First-principles data

According to r²SCAN+rVV10, ZnIn22SnO32 (R3m) has a photon-energy span of the hyperbolic band of 0.00 eV, a CIELAB chroma C*<sub>ab</sub> of 14, a perceptual lightness L* of 34, an a* of 13, a b* value of 5 and a lowest of the three principal plasma energies of 2.10 eV.
According to HSE06 hybrid DFT, CsGaPH (P3m1, No. 156) has a volume of 23.1 Å3/atom.
According to TASK, HgZnSSe (P63mc) has a theoretical VBM–CBM gap of 1.34 eV.
According to r2SCAN meta-GGA, Mg<sub>8</sub>RhIr<sub>2</sub> (Immm, No. 71) has a reflectivity (450 nm) of 51 %, a reflectivity (550 nm) of 59 %, a reflectivity (633 nm) of 61 % and a reflectivity (650 nm) of 61 %.
According to r2SCAN meta-GGA, the (101) face of Pt<sub>2</sub>AlSi<sub>3</sub> (P-4m2, No. 115) has a specific surface energy of 1.09 J m⁻².
At the r2SCAN meta-GGA level, MoAlGe (F222, No. 22) shows a crystal density of 7.22 g/cm³, an E<sub>compound</sub> − E<sub>competing</sub> phases of 29 meV per atom, a cohesive energy per atom of 4.60 eV atom⁻¹ and a Fermi-level density of states of 0.55 per eV per atom.
According to BLYP, RhPt<sub>5</sub> (Cmmm, No. 65) (cell parameters taken from RhRu<sub>5</sub>) has a DOS near E<sub>F</sub> (about ±0.2 eV) of 1.607 states/eV per atom.
At the HSE06 hybrid DFT level, N on O's site in Al4SiO8 (C2/m) (site 4i at 0.36 0 0.54) shows a (0/-) level relative to the valence band maximum of 1.88 eV and a (0/-) level's depth below the conduction band minimum of 4.75 eV.
At the r2SCAN meta-GGA level, BaCa<sub>2</sub>LaCu (P4/mmm, No. 123) shows a real part of the relative permittivity at 633 nm of -8.1 and an imaginary dielectric function ε<sub>2</sub>(633 nm) of 12.
According to r²SCAN+rVV10 with HSE06 band edges, Fm-3m Rb2Se(110) on Pnma Bi2S3(100) has a VBO (Rb<sub>2</sub>Se − Bi<sub>2</sub>S<sub>3</sub>) of 0.80 eV.
According to r2SCAN meta-GGA, YCuInAl4 (P4/mmm) has a volume of 18.8 Å3/atom.
According to r2SCAN meta-GGA, ordered MgSiAs<sub>1.5</sub>P<sub>0.5</sub> (C2, No. 5) has a large-polaron binding energy for holes of 12 meV and a large-polaron binding energy for electrons of 12 meV.
According to r2SCAN meta-GGA, Hf<sub>2</sub>ZrO<sub>6</sub> (P2<sub>1</sub>/c, No. 14) has a theoretical VBM–CBM gap of 4.37 eV.
At the HSE06, on the structure from r²SCAN+rVV10 level, CrO(PO<sub>4</sub>) (P4/n, No. 85) shows an optical dielectric constant ε<sub>∞</sub> calculated with HSE06 of 3.95.
According to mTASK, B<sub>6</sub>As<sub>5</sub>Sb (Cm, No. 8) has a directionally averaged hole effective mass (harmonic mean) of 0.200 m0.
At the r2SCAN meta-GGA level, Gd<sub>4</sub>GeO<sub>8</sub> (Pnma, No. 62) (calculated at 300 K) shows a lattice thermal conductivity (k<sub>L</sub>) of 2.8 W m⁻¹ K⁻¹, an isotopically pure κ<sub>ph</sub> of 2.9 W m⁻¹ K⁻¹, a κ<sub>lat</sub> (grain size 100 nm) of 2.3 W m⁻¹ K⁻¹, a thermal diffusivity α (lattice only) of 1.2 mm²/s, a C<sub>V</sub> per unit volume of 2.34 MJ/(m³ K) and an anharmonic phonon linewidth as a percentage of phonon frequency (weighted by heat capacity) of 2.3.
According to r2SCAN meta-GGA, ZrIrSi (Pnma) has a highest phonon energy ħω_max of 52 meV.
According to r2SCAN meta-GGA, Ba<sub>2</sub>In(OH)<sub>7</sub> (C2/c, No. 15) has an average Bader volume of Ba of 24.7 Å^3, an average Bader volume of In of 11.9 Å^3, an average Bader volume of O of 17.0 Å^3 and an average Bader volume of H of 2.4 Å^3.
At the r2SCAN meta-GGA level, TmRuGa<sub>3</sub> (Pm-3m, No. 221) shows a lightness (L*) of 78, a colour parameter a* of -1, a CIE 1976 b* coordinate of 4 and a C* of 4.
According to r²SCAN+U+rVV10, Lu<sub>3</sub>CuO<sub>6</sub> (P-1, No. 2) has a shear modulus of elasticity of 76 GPa and an E-modulus of 199 GPa.
According to HSE06 hybrid DFT, Bi1 I6 In1 Rb2 (R3) has a frequency of the lowest Γ-point optical mode (negative values denote imaginary frequencies) of 24.03 cm⁻¹.
At the r²SCAN+rVV10 level, I-42d ZnGeAs2(100) on F-43m CuBr(100), fit 2 shows a min. cross-interface atomic distance of 2.28 Å.
At the r²SCAN with HSE06 band edges level, a phosphorus-for-silicon substitution in La<sub>3</sub>AgSiS<sub>7</sub> (P6<sub>3</sub>, No. 173) (defect formation energy minimized over growth conditions) (remark: further charges may be stable) shows a midgap formation energy of -0.06 eV.
According to r²SCAN with HSE06 band edges, MoSi2 on Si(001), with segregated H (remark: this method failed its lab check) has an n-type barrier height of 0.65 eV and a p-type barrier height of 0.47 eV.